Computed values

Crystal; Symmetry; Theory; Result
Mo3Ni; Pm-3m; PET-OMAD-S (machine-learned potential); "cell volume V 56.08 Å³; number of formula units Z 1"
zinc-blende CdSe; F-43m; PBEsol; "unit cell volume 224.1 Å³; number of atoms in the cell 8"